First-principles data

| Compound | Symmetry | System | Theory | Remark | Result |
|---|---|---|---|---|---|
| Al8C3N4 | R-3m, no. 166 | - | r²SCAN with spin–orbit coupling | The undoped crystal's own electrons and holes change the coefficient by 10 μV/K or more up to 10²¹ per cm³ at 300 K, up to 10²¹ at 600 K and up to 10²¹ at 900 K, and the second set's often at heavier doping and lower temperature too. Those values, of which some even have their sign reversed, hang on the overlap, and on giving electrons and holes the same relaxation time. r2SCAN can close a real gap. HSE06 gives these bands no gap | undoped Seebeck coefficient (a, 300 K) 0 μV/K; undoped Seebeck coefficient (a, 600 K) -1 μV/K; undoped Seebeck coefficient (a, 900 K) -3 μV/K |
| In3AlTe6 | Cm | - | r²SCAN+D4 | - | energy of formation -0.41 eV per atom |
| KUS2 | R-3m, no. 166 | - | r²SCAN+rVV10 | - | electrons per atom (filled shells, K 3p) 6.0; band centre from the Fermi level (filled shells, K 3p) -15.23 eV; electrons per atom (filled shells, U 6d) 2.1; electrons per atom (filled shells, U 5f) 3.0; band centre from the Fermi level (filled shells, U 5f) -0.88 eV; electrons per atom (filled shells, S 3p) 4.7 |
| Pt5AlGe | P4/mmm, no. 123 | - | r2SCAN | - | plasma frequency 4.30 eV; rms Fermi velocity 5.05 ×10⁵ m/s; resistivity times mean free path 15.4 ×10⁻¹⁶ Ω m²; lowest plasma frequency 4.13 eV; highest plasma frequency 4.38 eV; resistivity times mean free path along best axis 14.7 ×10⁻¹⁶ Ω m² |
| SrPt2O4 | P-1, no. 2 | - | r2SCAN | - | elastic constant (C24) 8.5 GPa; elastic constant (C25) 0.7 GPa; elastic constant (C26) 3.5 GPa; elastic constant (C34) 30.2 GPa; elastic constant (C35) -7.6 GPa; elastic constant (C36) 6.0 GPa |
| La6RhAg5 | Cmmm, no. 65 | - | r2SCAN | - | absorption of a small sphere in water (400 to 700 nm) 22 μm²/μm³; absorption of a small sphere in water (700 to 1350 nm) 8.7 μm²/μm³ |
| ferroelectric orthorhombic HfO2 | - | F–vacancy complex (F_{O}–V_{O}) | r2SCAN | - | transition level above valence band (+3/+2) 2.85 eV; transition level above valence band (+2/+1) 2.98 eV; transition level above valence band (+1/0) 4.22 eV; transition level above valence band (0/-1) 4.47 eV; transition level above valence band (-1/-3) 4.51 eV |
| BiRhS2 | P3m1, no. 156 | - | r²SCAN+rVV10 | - | nearest neighbours (Rh–S) 2.34 Å; nearest neighbours (Bi–S) 2.66 Å |
| NdCuSn | P63mc, no. 186 | - | r2SCAN | - | states at the Fermi level 0.14 per eV per atom |
| LaCu2GaSi | P4/nmm, no. 129 | - | r2SCAN | - | volume 17.6 Å³ per atom |
| I4/mmm TiAl3(001) on F-43m CdS(110), fit 2 | - | - | r²SCAN+rVV10 | this method failed a lab check: work of separation | work of separation 1.71 J/m² |
| LiAcI4 | C2/m, no. 12 | - | r²SCAN+rVV10 shifted to the HSE06 gap | - | refractive index at long wavelengths 1.99; electronic permittivity 3.96; refractive index at 589 nm 2.06; birefringence at long wavelengths 0.063; birefringence at 589 nm 0.074; Abbe number 21 |
| Sr2Y6SbSe7 | Fm-3m, no. 225 | - | PBEsol | - | bulk modulus 72 GPa |
| Sc4GeN3 | P63/mmc, no. 194 | - | r2SCAN | - | mean Bader basin volume (Sc) 9.4 Å³; mean Bader basin volume (Ge) 25.8 Å³; mean Bader basin volume (N) 14.3 Å³ |
| YBi2O4F | P4/mmm, no. 123 | - | r2SCAN | - | electron mass (in the ab plane) 0.26 m_e; electron mass (along c) 0.37 m_e |
| ScRuB2 | Pnma, no. 62 | - | r2SCAN | - | mean interband ε2 from 800 to 2500 nm 25 |
| Ca3RuO6 | R-3 | - | r2SCAN | - | bulk modulus 115 GPa |
| Cu3Au-type Zr3In | - | - | isotropic Eliashberg theory in PBEsol | - | superconducting temperature by isotropic Eliashberg theory 0.2 K |
| CuCrTaS4 | Imma | - | r2SCAN | - | states at the Fermi level 0.33 per eV per atom |
| Sc6Co2Zn | Immm, no. 71 | - | r2SCAN | - | electrons per atom (filled shells, Sc 3d) 1.9; band centre from the Fermi level (filled shells, Sc 3d) -1.34 eV; electrons per atom (filled shells, Co 3d) 8.0; band centre from the Fermi level (filled shells, Co 3d) -1.77 eV; electrons per atom (filled shells, Zn 3d) 9.9; band centre from the Fermi level (filled shells, Zn 3d) -6.95 eV |
| Ba2CoSbO6 | I4/mmm, no. 139 | - | r²SCAN+U | - | vibrational free energy (50 K) 55 meV/atom; vibrational free energy (100 K) 53 meV/atom; vibrational free energy (200 K) 42 meV/atom; vibrational free energy (298 K) 22 meV/atom; vibrational free energy (600 K) -77 meV/atom; vibrational free energy (1000 K) -265 meV/atom |
| Ba2AgMoO6(001) surface | C2/m, no. 12 | terminated by half a layer of Ag over O | r2SCAN | - | outer atoms move out from slab middle (Ag) -0.10 Å |
| AgRuF5 | C2/c | - | HSE06 | - | calculated least direct gap 2.31 eV |
| LaCu2O4 | C2/c, no. 15 | - | r2SCAN | - | rms displacement along one axis at 298 K (La) 0.070 Å; rms displacement along one axis at 298 K (Cu) 0.070 Å; rms displacement along one axis at 298 K (O) 0.082 Å |